formula & symmetry & system & method & remark & result \\
\hline
TlCdZrF7 & Cmcm & - & r²SCAN & - & average net Bader charge per Tl atom 0.92 e; average net Bader charge per Cd atom 1.56 e; average net Bader charge per Zr atom 2.88 e; average net Bader charge per F atom -0.77 e \\
ZnCuY$_2$ & P4/mmm, no. 123 & - & r²SCAN & - & average net Bader charge per Y atom 1.50 e; average net Bader charge per Cu atom -1.54 e; average net Bader charge per Zn atom -1.46 e \\
GaAuO$_2$ & R$\bar{3}$m, no. 166 & temperature: 300, grain: 50 & Boltzmann equation in PET-MAD, on a structure that the potential relaxed and DFT didn't & - & κ$_l$,avg (grain size 50 nm, 300 K, MLIP-BTE) 10.21 W m-1 K-1 \\
CdSbS$_2$Cl & Pnma, no. 62 & - & HSE06 & - & computed energy gap 2.41 eV \\
ordered Mg$_{0.6}$Hg$_{0.4}$Se & I$\bar{4}$m2, no. 119 & - & r²SCAN & - & crystallographic density D$_x$ 5.25 g/cc; formation energy ΔE$_{cp}$ relative to the most competing phases 14 meV atom⁻¹; cohesive energy per atom 2.85 eV/atom \\
C$_{28}$H$_{30}$MnN$_6$O$_8$S$_2$ & P$\bar{1}$, no. 2 & - & HSE06 & - & computed energy gap 1.55 eV \\
Hg$_3$Cd$_4$S$_2$Se$_5$ & R3m, no. 160 & - & BEEF-vdW & - & N(E) within ~0.4 eV of E$_F$ 0.382 states/eV per atom \\
Ta2Ni3S8 & Pbam & interstitial Ta & r²SCAN with HSE06 band edges & further charges may be stable & unpaired electron number in the q = +3 state 2; unpaired electron number in the q = +2 state 3 \\